{"compound": "monoclinic Hf2Co4Ga3 intermetallic", "space_group": "C2/m", "method": "PBEsol", "volume of the unit cell (Z = 2) [Å³]": 244.8, "volume per atom [Å³]": 13.60}
{"compound": "tetragonal lithium niobium oxide Li3NbO4", "space_group": "I-42m", "method": "MS1", "unit cell volume [Å³]": 179.9, "number of atoms in the cell": 16}
{"compound": "monoclinic ScPb2 intermetallic", "space_group": "P2_1/m", "method": "PET-MAD-S 1.6 (machine-learned potential)", "volume of the unit cell [Å³]": 156.5, "number of atoms in the cell": 6}
{"compound": "triclinic EuCuP2O7", "space_group": "P-1", "method": "r2SCAN+U", "conventional cell volume (Z = 2) [Å³]": 256.5, "volume per atom [Å³]": 11.66}
{"compound": "Rb2KFeF5", "space_group": "Imm2", "method": "r2SCAN+U", "unit cell volume [Å³]": 337.3, "number of formula units Z": 2}
{"compound": "trigonal PbGe3O8", "space_group": "P-3m1", "method": "r2SCAN", "unit-cell volume [Å³]": 130.1, "number of formula units Z": 1}
{"compound": "tetragonal Ti2Ag intermetallic", "space_group": "I4/mmm", "method": "r2SCAN", "volume of the unit cell (Z = 2) [Å³]": 102.5}
{"compound": "rhombohedral Pb3GeO8", "space_group": "R-3", "method": "r2SCAN", "unit cell volume (hexagonal axes) [Å³]": 421.3, "number of atoms in the cell": 36}
{"compound": "orthorhombic hafnium tin oxide HfSn3O8", "space_group": "Amm2", "method": "SevenNet-l3i5 (machine-learned potential)", "unit-cell volume (24 atoms) [Å³]": 283.8}
{"compound": "cubic TaNb intermetallic", "space_group": "Fd-3m", "method": "LAK", "conventional cell volume [Å³]": 306.1, "number of atoms in the cell": 16}
{"compound": "TaPd2P2", "space_group": "P-3m1", "method": "PET-OMat-S (machine-learned potential)", "volume of the conventional unit cell [Å³]": 79.41, "number of atoms in the cell": 5}
{"compound": "monoclinic B5As3Sb2", "space_group": "C2", "method": "PBEsol", "unit-cell volume (20 atoms) [Å³]": 302.8}
{"compound": "tetragonal cesium palladium selenide Cs2PdSe8", "space_group": "I4_1/acd", "method": "SCAN", "unit-cell volume (Z = 8) [Å³]": 2996}
{"compound": "Heusler Co2MnGa", "space_group": "Fm-3m", "method": "r2SCAN", "cell volume (16 atoms) [Å³]": 183.0, "volume per atom [Å³]": 11.44}
{"compound": "orthorhombic barium bismuth fluoride Ba2BiF", "space_group": "Cmce", "method": "r2SCAN", "volume of the conventional unit cell (32 atoms) [Å³]": 1195, "volume per atom [Å³]": 37.35}
{"compound": "cubic Nb", "space_group": "Im-3m", "method": "PBEsol", "remark": "doubtful", "cell volume V (2 atoms) [Å³]": 34.85, "volume per atom [Å³]": 17.42}